1. BaCa14Mg (space group Amm2), (001) surface, ending in 4 Ca over BaCa2Mg: r²SCAN work function φ 2.85 eV
2. HfIrGe (101) surface (space group Pnma, no. 62): GGA-PBEsol work function φ 4.02 eV